Computed values

Compound & Space group & Functional & Remark & Incompressibility [GPa] \\
\hline
SnTaO$_{3}$ & C2, No. 5 & r2SCAN & - & 72 \\
ScTa$_{3}$Nb$_{5}$ & Imm2, No. 44 & PET-OMAD-S (machine-learned potential) & - & 131 \\
MnFe$_{3}$Co$_{3}$Pt & P4mm, No. 99 & PBEsol & not the ground state & 180 \\
Bi$_{2}$O$_{2}$(SO$_{4}$) & C2/c, No. 15 & r2SCAN & - & 92 \\
anti-Ruddlesden-Popper Sr4Sb2O & I4/mmm & r2SCAN+rVV10 & - & 47 \\
Ba$_{2}$Pd$_{2}$SbAs & P$\bar{6}$m2, No. 187 & r2SCAN+rVV10 & - & 62 \\
Ta$_{2}$NbO$_{8}$ & C2/m, No. 12 & r2SCAN & - & 194 \\
W$_{4}$Fe$_{3}$ & P6/mmm, No. 191 & r2SCAN & - & 256 \\
Y$_{3}$ZnAl$_{3}$Si$_{2}$ & P$\bar{6}$2m, No. 189 & r2SCAN & - & 89 \\
CdRuNiPb & F$\bar{4}$3m, No. 216 & HSE06 & - & 144 \\
PdCuNiSn$_{2}$ & P3m1, No. 156 & HISS & - & 123 \\
Cs$_{2}$NiH$_{6}$ & Fm$\bar{3}$m, No. 225 & r2SCAN & - & 14 \\
ordered W$_{0.5}$Mo$_{0.5}$ & P2$_{1}$/m, No. 11 & r2SCAN & - & 297 \\
V$_{6}$FeRu & Cmmm, No. 65 & r2SCAN & - & 173 \\
Sc$_{3}$Zr$_{6}$C$_{8}$ & P$\bar{3}$1m, No. 162 & r2SCAN & - & 171 \\
Ba$_{2}$CuIrO$_{6}$ & I4/m, No. 87 & r2SCAN & - & 123 \\